HSE06 run on ZrVS4 in Pc (remark: another spin order may be lower) finished: net magnetic moment = 1.00 μB/formula unit
r2SCAN run on FrPtTlSb2 in Cmcm finished: net magnetic moment = 0.00 μB/formula unit
r²SCAN+U+rVV10 run on cobalt oxide CoO in P6₃/mmc, hexagonal finished: net magnetic moment = 0.00 μB/formula unit
r2SCAN run on copper gallium sulfide Cu₃GaS₄ in Amm2, orthorhombic finished: net magnetic moment = 0.00 μB/formula unit
HSEsol run on gallium manganese tungsten oxide Ga₂MnWO₈ in Cmmm, orthorhombic (remark: other calculations of this phase find no net moment) finished: net magnetic moment = 3.0 μB/formula unit
HSE06 run on silver copper titanium chloride AgCuTiCl₆ in R3, rhombohedral finished: net magnetic moment = 0.00 μB/formula unit
r2SCAN run on BaAu2O2 in I41/amd finished: net magnetic moment = 0.00 μB/formula unit
HSEsol run on H₄CoO₂Cl₂ in Immm, orthorhombic (remark: other calculations of this phase find no net moment) finished: net magnetic moment = 3.00 μB/formula unit
r2SCAN run on K₂ZnSiO₄ in I4̄, tetragonal finished: net magnetic moment = 0.00 μB/formula unit
HSE06 run on strontium magnesium hydride SrMgH₄ in Cmc2₁, orthorhombic finished: net magnetic moment = 0.00 μB/formula unit
r2SCAN run on scandium niobium oxide ScNbO₄ in I4₁md, tetragonal finished: net magnetic moment = 0.00 μB/formula unit
r²SCAN+rVV10 run on Bi₃Se₂S₂ in C2/m, monoclinic finished: net magnetic moment = 0.00 μB/formula unit
r²SCAN+rVV10 run on rubidium bromide RbBr₃ in P4/mmm, tetragonal finished: net magnetic moment = 0.00 μB/formula unit
r²SCAN+rVV10 run on thallium indium chloride TlInCl₂ in P4/mmm, tetragonal finished: net magnetic moment = 0.00 μB/formula unit
r²SCAN+U+rVV10 run on manganese zirconium tungsten iodide Mn₂ZrW₂I₁₄ in C2, monoclinic finished: net magnetic moment = 0.00 μB/formula unit
r2SCAN run on AgPb₄ intermetallic in Ccce, orthorhombic finished: net magnetic moment = 0.00 μB/formula unit
r2SCAN run on calcium iridium oxide CaIrO₃ in Cmcm, orthorhombic (remark: other calculations of this phase find no net moment) finished: net magnetic moment = 0.99 μB/formula unit
r2SCAN run on scandium hafnium silicide ScHf₃Si₄ in Pm, monoclinic finished: net magnetic moment = 0.00 μB/formula unit
r2SCAN run on AuCl in I41/amd finished: net magnetic moment = 0.00 μB/formula unit
PBEsol run on Cr3Si-type V₃As finished: net magnetic moment = 0.00 μB/formula unit
LDA run on WCo₄Al₅ intermetallic in P4/mmm, tetragonal finished: net magnetic moment = 0.00 μB/formula unit
r2SCAN run on lithium molybdenum oxide Li₂MoO₄ in P4̄2m, tetragonal finished: net magnetic moment = 0.00 μB/formula unit
PBEsol run on CsRaBiTeO₆ in P4₂/mmc, tetragonal finished: net magnetic moment = 0.00 μB/formula unit
r2SCAN run on Pr₃ZnBi₅ intermetallic in P6₃/mcm, hexagonal (remark: 4f moments left out) finished: net magnetic moment = 0.00 μB/formula unit
SCAN run on chromium aluminum oxide CrAl₃O₆ in R3, rhombohedral (remark: other calculations of this phase find no net moment) finished: net magnetic moment = 3.0 μB/formula unit
HSE06 run on TiRuAl2 in Fm-3m finished: net magnetic moment = 0.37 μB/formula unit
LAK run on CdMnAsCl in P-6m2 (remark: another spin order may be lower) finished: net magnetic moment = 5.00 μB/formula unit
r²SCAN+rVV10 run on GeIrS in Pca2₁, orthorhombic finished: net magnetic moment = 0.00 μB/formula unit
r2SCAN run on NiO in Fm-3m (remark: not the ground state) finished: net magnetic moment = 2.00 μB/formula unit
r²SCANh run on PbSO3 in P21/m finished: net magnetic moment = 0.00 μB/formula unit
r²SCAN+D4 run on Ga3SiCl6 in R3 finished: net magnetic moment = 0.00 μB/formula unit
r2SCAN run on CaCeBi2O6 in Pm finished: net magnetic moment = 0.00 μB/formula unit